Simulation summary

[r2SCAN+rVV10] MgTiO3 (01-12) with a Ta3AlC2 (0001) overlayer: closest atomic contact across the interface = 2.06 Å, interfacial dipole = 1.83 eV
[r2SCAN+U] CuMg14VO16 (space group Pmmm): free-carrier plasma frequency = 0.99 eV, √⟨v_F²⟩ = 2.65 ×10⁵ m/s, λ × ρ0 = 138 ×10⁻¹⁶ Ω m², minimum plasma frequency = 0.04 eV, largest intraband plasma frequency = 1.71 eV, ρλ product along the best axis = 46.4 ×10⁻¹⁶ Ω m²
[r²SCAN] InAl3P3As (space group Pmm2), (001) plane strained biaxially by -0.75%: frequency of the lowest Γ-point optical mode (negative values denote imaginary frequencies) = 74.70 cm^-1, ε∞ (isotropic average) = 8.024, mean long-wavelength refractive index = 2.833
[HSE06] Pb2HgSnTeSe3 (space group Pm), pressurized to 3 GPa: theoretical VBM–CBM gap = 0.0 eV